First-principles data

Crystal & Symmetry & Functional & Remark & Result \\
\hline
BaMg2Bi2 & P-3m1 & r2SCAN + SOC & The undoped crystal's own electrons and holes change the coefficient by 10 μV/K or more up to 10¹⁸ per cm³ at 600 K and up to 10¹⁹ at 900 K, and the second set's often at heavier doping and lower temperature too. Those values hang on the gap, and on giving electrons and holes the same relaxation time. r2SCAN usually makes a gap too narrow. HSE06 gives these bands a gap of 0.50 eV & undoped thermopower at 600 K with ∇T along a -109 μV K⁻¹; undoped thermopower at 900 K with ∇T along a -108 μV K⁻¹; intrinsic Seebeck coefficient along the c axis at 300 K 594 μV K⁻¹; intrinsic Seebeck coefficient along the c axis at 600 K 380 μV K⁻¹; intrinsic Seebeck coefficient along the c axis at 900 K 303 μV K⁻¹ \\
Ag4SnP10 & R3m & r2SCAN + SOC & The undoped crystal's own electrons and holes change the coefficient by 10 μV/K or more up to 10²⁰ per cm³ at 300 K, up to 10²⁰ at 600 K and up to 10²⁰ at 900 K, and the second set's often at heavier doping and lower temperature too. Those values, of which some even have their sign reversed, hang on the overlap, and on giving electrons and holes the same relaxation time. r2SCAN can close a real gap. HSE06 gives these bands no gap & undoped thermopower at 300 K with ∇T along a 14 μV K⁻¹; undoped thermopower at 600 K with ∇T along a 17 μV K⁻¹; undoped thermopower at 900 K with ∇T along a 10 μV K⁻¹; intrinsic Seebeck coefficient along the c axis at 300 K -24 μV K⁻¹; intrinsic Seebeck coefficient along the c axis at 600 K -47 μV K⁻¹; intrinsic Seebeck coefficient along the c axis at 900 K -68 μV K⁻¹ \\
PtS & P42/mmc & HSE06 + SOC & - & undoped thermopower at 900 K with ∇T along a -99 μV K⁻¹; intrinsic Seebeck coefficient along the c axis at 900 K -821 μV K⁻¹ \\
FeAs4 & C2/m & r2SCAN + SOC & The undoped crystal's own electrons and holes change the coefficient by 10 μV/K or more up to 10¹⁸ per cm³ at 300 K, up to 10¹⁹ at 600 K and up to 10²⁰ at 900 K, and the second set's often at heavier doping and lower temperature too. Those values hang on the gap, and on giving electrons and holes the same relaxation time. r2SCAN usually makes a gap too narrow. HSE06 gives these bands a gap of 0.66 eV & undoped Seebeck coefficient along the best-conducting direction at 300 K 336 μV K⁻¹; undoped Seebeck coefficient along the best-conducting direction at 600 K 247 μV K⁻¹; undoped Seebeck coefficient along the best-conducting direction at 900 K 178 μV K⁻¹; 300 K undoped thermopower along the axis of second-highest σ -167 μV K⁻¹; 600 K undoped thermopower along the axis of second-highest σ -166 μV K⁻¹; 900 K undoped thermopower along the axis of second-highest σ -214 μV K⁻¹ \\
InCd2AgSe4 & I-42m & r2SCAN + SOC & The undoped crystal's own electrons and holes change the coefficient by 10 μV/K or more up to 10¹⁹ per cm³ at 900 K, and the second set's often at heavier doping and lower temperature too. Those values hang on the gap, and on giving electrons and holes the same relaxation time. r2SCAN usually makes a gap too narrow. HSE06 gives these bands a gap of 1.13 eV & undoped Seebeck coefficient at 600 K -427 μV K⁻¹; undoped Seebeck coefficient at 900 K -286 μV K⁻¹ \\
Nb2BaO4 & Pbcm & r2SCAN + SOC & The undoped crystal's own electrons and holes change the coefficient by 10 μV/K or more up to 10¹⁸ per cm³ at 900 K, and the second set's often at heavier doping and lower temperature too. Those values hang on the gap, and on giving electrons and holes the same relaxation time. r2SCAN usually makes a gap too narrow & undoped Seebeck coefficient at 600 K 308 μV K⁻¹; undoped Seebeck coefficient at 900 K 179 μV K⁻¹ \\
PtHfSi & Pnma & HSE06 + SOC & - & undoped Seebeck coefficient at 300 K -10 μV K⁻¹; undoped Seebeck coefficient at 600 K -13 μV K⁻¹; undoped Seebeck coefficient at 900 K -19 μV K⁻¹ \\
In2CuPS2 & I-4m2 & r2SCAN + SOC & The undoped crystal's own electrons and holes change the coefficient by 10 μV/K or more up to 10¹⁸ per cm³ at 300 K, up to 10¹⁹ at 600 K and up to 10²⁰ at 900 K, and the second set's often at heavier doping and lower temperature too. Those values, of which some even have their sign reversed, hang on the gap, and on giving electrons and holes the same relaxation time. r2SCAN usually makes a gap too narrow. HSE06 gives these bands a gap of 0.97 eV & undoped Seebeck coefficient at 300 K -285 μV K⁻¹; undoped Seebeck coefficient at 600 K -150 μV K⁻¹; undoped Seebeck coefficient at 900 K -114 μV K⁻¹ \\
K2SiAs2 & Ibam & HSE06 + SOC & - & undoped Seebeck coefficient at 900 K -198 μV K⁻¹ \\
ZnGeAsP & Cc & HSE06 + SOC & - & undoped Seebeck coefficient along the best-conducting direction at 900 K -215 μV K⁻¹; 900 K undoped thermopower along the axis of second-highest σ -239 μV K⁻¹; zero-doping Seebeck coefficient at 900 K in the third most conductive principal direction -243 μV K⁻¹ \\
CuSn2As3 & Cc & r2SCAN + SOC & The undoped crystal's own electrons and holes change the coefficient by 10 μV/K or more up to 10¹⁹ per cm³ at 300 K, up to 10²⁰ at 600 K and up to 10²⁰ at 900 K, and the second set's often at heavier doping and lower temperature too. Those values, of which some even have their sign reversed, hang on the overlap, and on giving electrons and holes the same relaxation time. r2SCAN can close a real gap & zero-doping Seebeck coefficient at 300 K in the third most conductive principal direction -64 μV K⁻¹; zero-doping Seebeck coefficient at 600 K in the third most conductive principal direction -97 μV K⁻¹; zero-doping Seebeck coefficient at 900 K in the third most conductive principal direction -87 μV K⁻¹ \\
GaSr3N3 & P6_3/m & HSE06 + SOC & - & undoped thermopower at 900 K with ∇T along a -787 μV K⁻¹; intrinsic Seebeck coefficient along the c axis at 900 K -184 μV K⁻¹ \\
Y2Se3 & C2/m & r2SCAN + SOC & - & undoped Seebeck coefficient along the best-conducting direction at 900 K -391 μV K⁻¹; 900 K undoped thermopower along the axis of second-highest σ -334 μV K⁻¹; zero-doping Seebeck coefficient at 900 K in the third most conductive principal direction -220 μV K⁻¹ \\
AgSn2As3 & Cc & HSE06 + SOC & - & zero-doping Seebeck coefficient at 300 K in the third most conductive principal direction -67 μV K⁻¹; zero-doping Seebeck coefficient at 600 K in the third most conductive principal direction -122 μV K⁻¹; zero-doping Seebeck coefficient at 900 K in the third most conductive principal direction -82 μV K⁻¹ \\
Pd4Ti2HfAs4 & Pm & r2SCAN + SOC & The undoped crystal's own electrons and holes change the coefficient by 10 μV/K or more up to 10²⁰ per cm³ at 300 K, up to 10²¹ at 600 K and up to 10²¹ at 900 K, and the second set's often at heavier doping and lower temperature too. Those values, of which some even have their sign reversed, hang on the overlap, and on giving electrons and holes the same relaxation time. r2SCAN can close a real gap. HSE06 gives these bands no gap & undoped Seebeck coefficient along the best-conducting direction at 300 K 11 μV K⁻¹; undoped Seebeck coefficient along the best-conducting direction at 600 K 39 μV K⁻¹; undoped Seebeck coefficient along the best-conducting direction at 900 K 58 μV K⁻¹; 300 K undoped thermopower along the axis of second-highest σ -11 μV K⁻¹; 600 K undoped thermopower along the axis of second-highest σ 0 μV K⁻¹; 900 K undoped thermopower along the axis of second-highest σ 14 μV K⁻¹ \\
HgAsP & R3m & HSE06 + SOC & - & undoped Seebeck coefficient at 600 K -214 μV K⁻¹; undoped Seebeck coefficient at 900 K -163 μV K⁻¹ \\
Nb2Li6O7 & P-1 & HSE06 + SOC & - & undoped Seebeck coefficient at 900 K 58 μV K⁻¹ \\
RbAu3Se2 & P-3m1 & HSE06 + SOC & - & undoped Seebeck coefficient at 900 K -93 μV K⁻¹ \\
Zr2Pd2AlSb & I-42d & HSE06 + SOC & - & undoped Seebeck coefficient at 600 K -374 μV K⁻¹; undoped Seebeck coefficient at 900 K -286 μV K⁻¹ \\
beta-HgS & - & r2SCAN + SOC & The undoped crystal's own electrons and holes change the coefficient by 10 μV/K or more up to 10¹⁹ per cm³ at 300 K, up to 10²⁰ at 600 K and up to 10²⁰ at 900 K, and the second set's often at heavier doping and lower temperature too. Those values, of which some even have their sign reversed, hang on the gap, and on giving electrons and holes the same relaxation time. r2SCAN usually makes a gap too narrow. HSE06 gives these bands a gap of 0.37 eV & undoped Seebeck coefficient at 300 K -75 μV K⁻¹; undoped Seebeck coefficient at 600 K -49 μV K⁻¹; undoped Seebeck coefficient at 900 K -37 μV K⁻¹ \\
HgAl2Te4 & I-4 & HSE06 + SOC & - & undoped thermopower at 900 K with ∇T along a -577 μV K⁻¹; intrinsic Seebeck coefficient along the c axis at 900 K -278 μV K⁻¹ \\
TiAsTe & Immm & HSE06 + SOC & - & undoped Seebeck coefficient at 300 K 12 μV K⁻¹; undoped Seebeck coefficient at 600 K 13 μV K⁻¹; undoped Seebeck coefficient at 900 K 4 μV K⁻¹ \\
CuYSrSe2S & Cmcm & HSE06 + SOC & - & undoped thermopower at 900 K with ∇T along a -502 μV K⁻¹; undoped thermopower at 900 K with ∇T along b -270 μV K⁻¹; intrinsic Seebeck coefficient along the c axis at 900 K -290 μV K⁻¹ \\
Cu2InAlS4 & I-42m & r2SCAN + SOC & The undoped crystal's own electrons and holes change the coefficient by 10 μV/K or more up to 10¹⁸ per cm³ at 900 K, and the second set's often at heavier doping and lower temperature too. Those values hang on the gap, and on giving electrons and holes the same relaxation time. r2SCAN usually makes a gap too narrow. HSE06 gives these bands a gap of 1.75 eV & undoped thermopower at 600 K with ∇T along a -498 μV K⁻¹; undoped thermopower at 900 K with ∇T along a -334 μV K⁻¹; intrinsic Seebeck coefficient along the c axis at 600 K -521 μV K⁻¹; intrinsic Seebeck coefficient along the c axis at 900 K -355 μV K⁻¹ \\
ordered In0.5Al0.5As & R3m & r2SCAN + SOC & - & undoped Seebeck coefficient at 600 K -586 μV K⁻¹; undoped Seebeck coefficient at 900 K -394 μV K⁻¹ \\
Bi2Sb2S3 & R-3m & HSE06 + SOC & - & undoped thermopower at 300 K with ∇T along a -25 μV K⁻¹; undoped thermopower at 600 K with ∇T along a -22 μV K⁻¹; undoped thermopower at 900 K with ∇T along a -33 μV K⁻¹; intrinsic Seebeck coefficient along the c axis at 600 K -16 μV K⁻¹; intrinsic Seebeck coefficient along the c axis at 900 K -48 μV K⁻¹ \\
PtGeSeS2 & C2/m & HSE06 + SOC & - & undoped Seebeck coefficient at 900 K -447 μV K⁻¹ \\
Cu2SiSe3 & Cc & HSE06 + SOC & - & undoped Seebeck coefficient along the best-conducting direction at 900 K -255 μV K⁻¹; 900 K undoped thermopower along the axis of second-highest σ -545 μV K⁻¹; zero-doping Seebeck coefficient at 900 K in the third most conductive principal direction -504 μV K⁻¹ \\
Ba4In6O13 & Iba2 & HSE06 + SOC & - & undoped Seebeck coefficient at 900 K -322 μV K⁻¹ \\
ordered ZnTe0.2Se0.8 & I-4m2 & r2SCAN + SOC & - & undoped Seebeck coefficient at 900 K -564 μV K⁻¹ \\
SnAg2TeS2 & Cmc2_1 & HSE06 + SOC & - & undoped thermopower at 600 K with ∇T along a -713 μV K⁻¹; undoped thermopower at 900 K with ∇T along a -476 μV K⁻¹; undoped thermopower at 600 K with ∇T along b -510 μV K⁻¹; undoped thermopower at 900 K with ∇T along b -352 μV K⁻¹; intrinsic Seebeck coefficient along the c axis at 600 K -610 μV K⁻¹; intrinsic Seebeck coefficient along the c axis at 900 K -384 μV K⁻¹ \\
Ag2SiTe2Se & Cmc2_1 & HSE06 + SOC & - & undoped Seebeck coefficient at 600 K -572 μV K⁻¹; undoped Seebeck coefficient at 900 K -288 μV K⁻¹ \\